Calculated properties

When Ac2SeSTe in P3m1 is calculated with HSE06 hybrid DFT, the unit cell volume is 172.7 Å³ and the number of formula units Z is 1.
We ran HSEsol on orthorhombic PbB$_4$O$_7$ in Pmn2$_1$ and found that its unit cell volume is 200.9 Å³ and its number of atoms in the cell is 24.